Calculated properties

* TaCr2CN2 (space group P3m1, No. 156): DFT (LDA) average DOS within approximately ±0.2 eV of the Fermi level 0.361 states/eV per atom
* molybdenum monoboride (space group I41/amd, No. 141), +2% uniaxial strain along [001]: r2SCAN+rVV10+SOC average DOS within approximately ±0.2 eV of the Fermi level 0.322 states/eV per atom
* vanadium digermanide (space group Fddd, No. 70): r2SCAN-L average DOS within approximately ±0.2 eV of the Fermi level 0.679 states/eV per atom
* LuFe2Si2 (space group I4/mmm): HISS average DOS within approximately ±0.2 eV of the Fermi level 0.312 states/eV per atom
* Y3Ru2Au (space group P4/mmm, No. 123): DFT-HSE06 average DOS within approximately ±0.2 eV of the Fermi level 0.402 states/eV per atom
* LaZrZnCd (space group I4/mmm, No. 139): r2SCAN+SOC average DOS within approximately ±0.2 eV of the Fermi level 0.856 states/eV per atom
* Pd2InSn (space group P4/mmm, No. 123), on the lattice of Pd2InAl: N12 average DOS within approximately ±0.2 eV of the Fermi level 0.291 states/eV per atom, Drude ħω_p (rms average over x, y and z) 6.880 eV, free-carrier plasma energy in the ab plane 6.992 eV, bulk resistivity × MFP, directional mean 10.42 10⁻¹⁶ Ω m², (ρλ)_ab 9.938 10⁻¹⁶ Ω m², ρ_0λ along c 11.53 10⁻¹⁶ Ω m²
* MgTiPtZn (space group F-43m, No. 216): BLYP average DOS within approximately ±0.2 eV of the Fermi level 0.508 states/eV per atom, Fermi velocity averaged over the Fermi surface 2.980 10⁵ m/s
* TiMo8 (space group C2/m, No. 12), (100) surface, 6.0 Å film: DFT-HSE06 average DOS within approximately ±0.2 eV of the Fermi level 0.747 states/eV per atom
* MgMnPd6 (space group I4mm, No. 107), (100) surface, 9.7 Å film: DFT-PBEsol average DOS within approximately ±0.2 eV of the Fermi level 0.946 states/eV per atom, spin polarization around the Fermi energy 7.38 %, largest atomic spin magnetic moment 4.104 Bohr magnetons
* LuZn (space group Pm-3m, No. 221), on the lattice of ScZn: DFT-r2SCAN average DOS within approximately ±0.2 eV of the Fermi level 0.692 states/eV per atom, Fermi velocity averaged over the Fermi surface 4.745 10⁵ m/s
* TaRh6Pt5 (space group Cmmm, No. 65), (010) surface, 17.4 Å film: DFT-HSE06 average DOS within approximately ±0.2 eV of the Fermi level 0.800 states/eV per atom
* CdGa2 (space group I4/mmm, No. 139): OFR2 (remark: doubtful) average DOS within approximately ±0.2 eV of the Fermi level 0.408 states/eV per atom, Fermi velocity averaged over the Fermi surface 11.83 10⁵ m/s
* TaIr2 (space group Cmcm, No. 63): TASK average DOS within approximately ±0.2 eV of the Fermi level 0.502 states/eV per atom
* W4Ni3 (space group P6/mmm, No. 191), on the lattice of Ta4Ni3: vdW-DF3-opt1 average DOS within approximately ±0.2 eV of the Fermi level 1.268 states/eV per atom
* LaNi2Zn5, thin (010)-oriented layer, about 7 Å thick (on the ordered crystal's own axes), with Cd for the outermost Zn: DFT-HSE06 (remark: doubtful) average DOS within approximately ±0.2 eV of the Fermi level 0.496 states/eV per atom